Computed values

Task: estimate the r2SCAN+rVV10 with HSE06 band edges result for the ZrO₂ (001) [P4₂/nmc]/PbTiO₃ (100) [P4mm] heterojunction.
Answer: valence band step from PbTiO₃ to ZrO₂ -1.94 eV and conduction band step from PbTiO₃ to ZrO₂ 0.89 eV